We ran r2SCAN+U on pyrochlore O<sub>7</sub>V<sub>2</sub>Yb<sub>2</sub> and found that its DOS at the Fermi level is 0.55 per eV per atom, its bare Sommerfeld coefficient is 14.2 mJ/(mol K²), its density ρ is 7.62 g/cc and its formation energy per atom including spin-orbit coupling is -3.001 eV atom⁻¹.

When a-Ni<sub>0.5</sub>Mo<sub>0.32</sub>W<sub>0.18</sub> is calculated with r²SCAN (remark: a learned potential made the glass; some cells are partly ordered), the DOS at the Fermi level is 0.88 per eV per atom and the bare Sommerfeld coefficient is 2.5 ×10⁻⁴ k_B/K per atom.

When a-Zr<sub>0.71</sub>Au<sub>0.19</sub>Cu<sub>0.1</sub> is calculated with r²SCAN (remark: a learned potential made the glass), the DOS at the Fermi level is 0.96 per eV per atom and the bare Sommerfeld coefficient is 2.8 ×10⁻⁴ k_B/K per atom.

We ran r²SCAN on a-Ni<sub>0.61</sub>Si<sub>0.33</sub>Ta<sub>0.06</sub> (remark: a learned potential made the glass; some cells are partly ordered) and found that its DOS at the Fermi level is 0.46 per eV per atom and its bare Sommerfeld coefficient is 1.3 ×10⁻⁴ k_B/K per atom.